DFT results

| Compound | Space group | Case | Method | Mean isomer shift against EuF3 [mm/s] |
|---|---|---|---|---|
| Eu$_{5}$Sn$_{2}$As$_{6}$ | No. 55 | 151Eu nuclear gamma resonance (NGR) spectrum | r2SCAN+rVV10 | -10.0 |